1. CuHg₂BS₄ [I4̄], holes: HSE06 with spin–orbit coupling thermopower at 600 K for a doping level of 1e+18 cm⁻³ 711 μV/K, thermopower at 600 K for a doping level of 1e+19 cm⁻³ 513 μV/K, thermopower at 600 K for a doping level of 1e+20 cm⁻³ 322 μV/K, thermopower at 600 K for a doping level of 1e+21 cm⁻³ 161 μV/K
2. CdBeSe₂ [Cm], electrons as charge carriers: r2SCAN with spin–orbit coupling thermopower at 600 K for a doping level of 1e+18 cm⁻³ -368 μV/K, thermopower at 600 K for a doping level of 1e+19 cm⁻³ -183 μV/K, thermopower at 600 K for a doping level of 1e+20 cm⁻³ -59 μV/K
3. PtIn₆Si₂O₉ [Fm3̄m], holes: HSE06 with spin–orbit coupling thermopower at 600 K for a doping level of 1e+18 cm⁻³ 781 μV/K, thermopower at 600 K for a doping level of 1e+19 cm⁻³ 583 μV/K, thermopower at 600 K for a doping level of 1e+20 cm⁻³ 384 μV/K, thermopower at 600 K for a doping level of 1e+21 cm⁻³ 183 μV/K
4. YCuZnAs₂ [P3m1], holes: r2SCAN with spin–orbit coupling (remark: The undoped crystal's own electrons and holes change the coefficient by 10 μV/K or more up to 10¹⁸ per cm³ at 300 K, up to 10¹⁹ at 600 K and up to 10²⁰ at 900 K, and the second set's often at heavier doping and lower temperature too. Those values hang on the gap, and on giving electrons and holes the same relaxation time. r2SCAN usually makes a gap too narrow. HSE06 gives these bands a gap of 0.37 eV) thermopower at 600 K for a doping level of 1e+18 cm⁻³ 23 μV/K, thermopower at 600 K for a doping level of 1e+19 cm⁻³ 124 μV/K, thermopower at 600 K for a doping level of 1e+20 cm⁻³ 131 μV/K
5. ZnGeSe₂ [P3m1], electrons as charge carriers: HSE06 with spin–orbit coupling thermopower at 600 K for a doping level of 1e+18 cm⁻³ -553 μV/K, thermopower at 600 K for a doping level of 1e+19 cm⁻³ -358 μV/K, thermopower at 600 K for a doping level of 1e+20 cm⁻³ -192 μV/K, thermopower at 600 K for a doping level of 1e+21 cm⁻³ -91 μV/K
6. 15R-ZnS [R3m], holes: r2SCAN with spin–orbit coupling thermopower at 600 K for a doping level of 1e+18 cm⁻³ 661 μV/K, thermopower at 600 K for a doping level of 1e+19 cm⁻³ 463 μV/K, thermopower at 600 K for a doping level of 1e+20 cm⁻³ 271 μV/K, thermopower at 600 K for a doping level of 1e+21 cm⁻³ 110 μV/K
7. HfSnO₄ [I4₁md], holes: HSE06 with spin–orbit coupling thermopower at 600 K for a doping level of 1e+18 cm⁻³ 655 μV/K, thermopower at 600 K for a doping level of 1e+19 cm⁻³ 457 μV/K, thermopower at 600 K for a doping level of 1e+20 cm⁻³ 263 μV/K, thermopower at 600 K for a doping level of 1e+21 cm⁻³ 100 μV/K
8. Sr4BiSbO [I4mm], electrons: HSE06 with spin–orbit coupling thermopower at 600 K for a doping level of 1e+18 cm⁻³ -437 μV/K, thermopower at 600 K for a doping level of 1e+19 cm⁻³ -246 μV/K, thermopower at 600 K for a doping level of 1e+20 cm⁻³ -105 μV/K
9. CaMg₂Sb₂ [P3̄m1], holes: r2SCAN with spin–orbit coupling (remark: The undoped crystal's own electrons and holes change the coefficient by 10 μV/K or more up to 10¹⁸ per cm³ at 900 K, and the second set's often at heavier doping and lower temperature too. Those values hang on the gap, and on giving electrons and holes the same relaxation time. r2SCAN usually makes a gap too narrow. HSE06 gives these bands a gap of 1.14 eV) thermopower at 600 K for a doping level of 1e+18 cm⁻³ 483 μV/K, thermopower at 600 K for a doping level of 1e+19 cm⁻³ 292 μV/K, thermopower at 600 K for a doping level of 1e+20 cm⁻³ 140 μV/K, thermopower at 600 K for a doping level of 1e+21 cm⁻³ 49 μV/K
10. CdIn2GeN4 [I-42m], electrons: r2SCAN with spin–orbit coupling (remark: The undoped crystal's own electrons and holes change the coefficient by 10 μV/K or more up to 10¹⁸ per cm³ at 600 K and up to 10¹⁸ at 900 K, and the second set's often at heavier doping and lower temperature too. Those values hang on the gap, and on giving electrons and holes the same relaxation time. r2SCAN usually makes a gap too narrow. HSE06 gives these bands a gap of 1.16 eV) thermopower at 600 K for a doping level of 1e+18 cm⁻³ -248 μV/K, thermopower at 600 K for a doping level of 1e+19 cm⁻³ -107 μV/K
11. Cd₃(BO₃)₂ [Pnnm], holes: HSE06 with spin–orbit coupling thermopower at 600 K for a doping level of 1e+18 cm⁻³ 664 μV/K, thermopower at 600 K for a doping level of 1e+19 cm⁻³ 466 μV/K, thermopower at 600 K for a doping level of 1e+20 cm⁻³ 273 μV/K, thermopower at 600 K for a doping level of 1e+21 cm⁻³ 116 μV/K
12. Ba(ClO₄)₂ [Fddd], electrons as charge carriers: HSE06 with spin–orbit coupling thermopower at 600 K for a doping level of 1e+18 cm⁻³ -648 μV/K, thermopower at 600 K for a doping level of 1e+19 cm⁻³ -453 μV/K, thermopower at 600 K for a doping level of 1e+20 cm⁻³ -281 μV/K, thermopower at 600 K for a doping level of 1e+21 cm⁻³ -158 μV/K
13. 2H-GeSi, holes: HSE06 with spin–orbit coupling thermopower at 600 K for a doping level of 1e+18 cm⁻³ 478 μV/K, thermopower at 600 K for a doping level of 1e+19 cm⁻³ 290 μV/K, thermopower at 600 K for a doping level of 1e+20 cm⁻³ 136 μV/K
14. Nb₃TeCl₇ [P3̄m1], holes: HSE06 with spin–orbit coupling (remark: The holes are so heavy that they may hop rather than move in bands, which the calculation assumes) thermopower at 600 K for a doping level of 1e+18 cm⁻³ 740 μV/K, thermopower at 600 K for a doping level of 1e+19 cm⁻³ 542 μV/K, thermopower at 600 K for a doping level of 1e+20 cm⁻³ 343 μV/K, thermopower at 600 K for a doping level of 1e+21 cm⁻³ 144 μV/K
15. CaSc₂O₄ [Cmcm], electrons as charge carriers: HSE06 with spin–orbit coupling thermopower at 600 K for a doping level of 1e+18 cm⁻³ -573 μV/K, thermopower at 600 K for a doping level of 1e+19 cm⁻³ -376 μV/K, thermopower at 600 K for a doping level of 1e+20 cm⁻³ -188 μV/K, thermopower at 600 K for a doping level of 1e+21 cm⁻³ -60 μV/K
16. Sb4O5Cl2 [P21/c], holes: HSE06 with spin–orbit coupling thermopower at 600 K for a doping level of 1e+18 cm⁻³ 515 μV/K, thermopower at 600 K for a doping level of 1e+19 cm⁻³ 320 μV/K, thermopower at 600 K for a doping level of 1e+20 cm⁻³ 146 μV/K, thermopower at 600 K for a doping level of 1e+21 cm⁻³ 79 μV/K